DFT results

According to r²SCAN+rVV10, amorphous Ge59Ta31Zr5Te5 oxide (remark: a learned potential made the glass) has a Born effective charge averaged over Ge atoms of 3.68 e, a Born effective charge averaged over O atoms of -2.03 e, a Born effective charge averaged over Ta atoms of 5.68 e, a Born effective charge averaged over Te atoms of 3.91 e and a Born effective charge averaged over Zr atoms of 5.11 e.
At the r²SCAN+rVV10 level, B₃₉H₃₅N₂₆ glass (mass density 1.960 g cm⁻³) (remark: a learned potential made the glass) shows a Born effective charge averaged over B atoms of 1.25 e, a Born effective charge averaged over H atoms of -0.02 e and a Born effective charge averaged over N atoms of -1.85 e.
At the r²SCAN+rVV10 level, TiO₂-Nb₂O₅ glass (molar ratio 94.2:5.8) (remark: a learned potential made the glass) shows a Born effective charge averaged over Nb atoms of 6.67 e, a Born effective charge averaged over O atoms of -2.69 e and a Born effective charge averaged over Ti atoms of 5.36 e.
According to r²SCAN+rVV10, amorphous Ge20Sb7S50Te23 (remark: a learned potential made the glass) has a Born effective charge averaged over Ge atoms of 2.73 e, a Born effective charge averaged over S atoms of -1.52 e, a Born effective charge averaged over Sb atoms of 2.64 e and a Born effective charge averaged over Te atoms of 0.13 e.
At the r²SCAN+rVV10 level, ZnO–SnO₂–GeO₂–WO₃ glass (46 mol% ZnO, 23 mol% SnO₂, 17 mol% GeO₂, 14 mol% WO₃) (remark: a learned potential made the glass) shows a Born effective charge averaged over Ge atoms of 3.49 e, a Born effective charge averaged over O atoms of -1.97 e, a Born effective charge averaged over Sn atoms of 4.04 e, a Born effective charge averaged over W atoms of 5.21 e and a Born effective charge averaged over Zn atoms of 2.27 e.
According to r²SCAN+rVV10, SiO₂–Al₂O₃–B₂O₃–ZrO₂ glass (74.1 mol% SiO₂, 9.4 mol% Al₂O₃, 8.2 mol% B₂O₃, 8.2 mol% ZrO₂) (remark: a learned potential made the glass) has a Born effective charge averaged over Al atoms of 2.66 e, a Born effective charge averaged over B atoms of 2.18 e, a Born effective charge averaged over O atoms of -1.64 e, a Born effective charge averaged over Si atoms of 3.23 e and a Born effective charge averaged over Zr atoms of 4.04 e.
At the r²SCAN+rVV10 level, In₂O₃–SnO₂–ZnO–WO₃ glass (25.8 mol% In₂O₃, 28.9 mol% SnO₂, 27.7 mol% ZnO, 17.6 mol% WO₃) (remark: a learned potential made the glass) shows a Born effective charge averaged over In atoms of 3.39 e, a Born effective charge averaged over O atoms of -2.07 e, a Born effective charge averaged over Sn atoms of 4.04 e, a Born effective charge averaged over W atoms of 5.42 e and a Born effective charge averaged over Zn atoms of 2.23 e.
At the r²SCAN+rVV10 level, TiO₂–PbO glass (60 mol% TiO₂, 40 mol% PbO) (remark: a learned potential made the glass) shows a Born effective charge averaged over O atoms of -2.59 e, a Born effective charge averaged over Pb atoms of 3.27 e and a Born effective charge averaged over Ti atoms of 4.74 e.